First-principles data

strontium aluminum oxide (Sr<sub>2</sub>Al<sub>2</sub>O<sub>5</sub>) (Ima2, orthorhombic), vacancy on the O sublattice (VO), 8c site (0.01, 0.75, 0.25) | r2SCAN with HSE06 band edges (remark: further charges may be stable) | ZPL (h⁺ capture at q = +1) 3.05 eV | reorganization energy for hole capture by the q = +1 defect 1.36 eV | mean phonon energy E<sub>ph</sub> for capture of a hole by the +1 charge state 61 meV | lower-bound Huang-Rhys factor for capture of a hole by the defect with charge +1 22.4 | classical NMP hole-capture barrier (initial charge state +1) 0.53 eV | photoluminescence peak energy for radiative recombination of a valence-band hole with the defect in charge state +1 1.70 eV
Ba2CaPd3O6 (Fmmm), La on Ca's site | r2SCAN with HSE06 band edges (remark: further charges may be stable) | ZPL (h⁺ capture at q = 0) 1.96 eV